With PET-OMat-S (machine-learned potential), we obtain for tetragonal Ti4VC4 (space group I4/m) a unit cell volume (Z = 2) of 198.8 Å³. Calculations on monoclinic CuNbO3 (space group C2/m) with DFT-PBEsol yield a unit cell volume of 553.0 Å³, a number of atoms in the cell of 40 and a volume per atom of 13.82 Å³. With DFT-PBE, we obtain for SrIr2 (space group Fd-3m) a unit cell volume (24 atoms) of 463.9 Å³. Calculations on orthorhombic RbNb2O4 (space group Cmm2) with DFT-r2SCAN yield a volume of the unit cell (28 atoms) of 426.7 Å³ and a volume per atom of 15.24 Å³. Calculations on hexagonal In (space group P6/mmm) with DFT (LDA) yield a unit-cell volume of 25.50 Å³, a number of atoms in the cell of 1 and a volume per atom of 25.50 Å³. Calculations on PbNa2GeO4 (space group I222) with DFT-r2SCAN yield a unit cell volume of 223.0 Å³, a number of atoms in the cell of 16 and a volume per atom of 13.94 Å³. With DFT-PBEsol, we obtain for BaBi2As (space group C2/m) a unit cell volume of 533.5 Å³ and a number of formula units Z of 4. Calculations on rhombohedral Ca2Ti7O16 (space group R-3) with DFT-r2SCAN yield a cell volume V (hexagonal axes, Z = 3) of 780.0 Å³.